Simulation summary

formula; space group; method; Ba 5p orbital occupancy per atom; barycentre of the filled part of the Ba 5p band referenced to the Fermi energy [eV]; Pd 4d orbital occupancy per atom; barycentre of the filled part of the Pd 4d band referenced to the Fermi energy [eV]; As 4s orbital occupancy per atom; barycentre of the filled part of the As 4s band referenced to the Fermi energy [eV]
Ba₃Pd₄As₄; C2/m; DFT-r2SCAN; 6.0; -13.34; 9.4; -2.97; 1.7; -10.94